magnesium azide (MgN6) (Fddd) was studied in DFT (PBEsol) (remark: doubtful: a label or description may not fit the structure that was computed), where its mean electronic relative permittivity equals 2.254.
Within DFT (PBEsol), BaIn2Te2Se2 (C2) is found to have a mean electronic relative permittivity of 8.153 and a long-wavelength refractive index (mean over directions) of 2.855.
CsKAuAs (Ama2) was studied in DFT (PBEsol) (remark: doubtful), where its mean electronic relative permittivity equals 7.476 and its long-wavelength refractive index (mean over directions) equals 2.734.
Sc4Ga3N7 (R3m) was studied in DFT (PBEsol) (remark: doubtful), where its mean electronic relative permittivity equals 10.03 and its long-wavelength refractive index (mean over directions) equals 3.168.
Within DFT (PBEsol), InAlPAs (P3m1) (remark: doubtful) is found to have a mean electronic relative permittivity of 10.35 and a long-wavelength refractive index (mean over directions) of 3.216.
Within DFT (PBEsol), Rb2ThAu2Se4 (C2/m) (on the lattice of Rb2ThAu2Te4) (remark: doubtful) is found to have a mean electronic relative permittivity of 5.988 and a long-wavelength refractive index (mean over directions) of 2.447.
Be2Si2Bi3Sb (C2) was studied in DFT (r2SCAN) (remark: doubtful), where its mean electronic relative permittivity equals 15.53 and its long-wavelength refractive index (mean over directions) equals 3.940.
Within DFT (PBEsol), CsRbBr2 (P-6m2) (1 + 1 superlattice) is found to have a mean electronic relative permittivity of 2.648, a long-wavelength refractive index (mean over directions) of 1.627 and a birefringence (extraordinary less ordinary index) of 0.040.
InGaSTe (Pm) ((001) plane strained biaxially by +2%, remaining dimensions unchanged) was studied in DFT (PBEsol) (remark: doubtful), where its mean electronic relative permittivity equals 13.42 and its long-wavelength refractive index (mean over directions) equals 3.663.
Within DFT (PBEsol), Mg2BeHgZn2Te3S3 (P1) (remark: doubtful) is found to have a mean electronic relative permittivity of 7.367 and a long-wavelength refractive index (mean over directions) of 2.714.
Al2SiS (I-42d) was studied in DFT (PBEsol), where its mean electronic relative permittivity equals 10.31 and its long-wavelength refractive index (mean over directions) equals 3.211.
Within DFT (PBEsol), TaNbCo2Si2 (P-4m2) (+1.5% biaxial strain in the (001) plane, other dimensions held) (remark: doubtful) is found to have a mean electronic relative permittivity of 21.24 and a long-wavelength refractive index (mean over directions) of 4.608.